First-principles data

crystal; space group; case; functional; result
SbS; P-3m1; -; r²SCAN+rVV10; mean atomic volume 25.8 Å^3/atom
Y2TeSe2; No. 71; point defect Se_Te, growth conditions most conducive to defect formation; r²SCAN+rVV10 with HSE06 band edges; defect formation enthalpy with the Fermi energy at midgap 0.20 eV